First-principles data

Crystal & Space group & Case & Theory & Result \\
\hline
CuTi2Ge & P4/mmm, tetragonal & (001) plane strained biaxially by +1%, remaining dimensions unchanged & optPBE-vdW & density of states within about 0.2 eV of the Fermi level 1.035 states/eV per atom; mean Fermi velocity 2.436 10⁵ m/s; energy relative to the unstrained cell 2.217 meV/atom; mean in-plane stress, positive in tension 2.433 GPa \\
Ga2Sc & P6/mmm, hexagonal & - & BEEF-vdW & density of states within about 0.2 eV of the Fermi level 0.430 states/eV per atom; mean Fermi velocity 5.455 10⁵ m/s \\